Calculated properties

Task: estimate the DFT-r2SCAN result for MgSbSe$_2$I [C2/m, No. 12] (uniaxial [100] strain of -1.6%).
Answer: longest distance from I to its first shell of neighbours 2.842 Å and mean transverse strain 0.355 %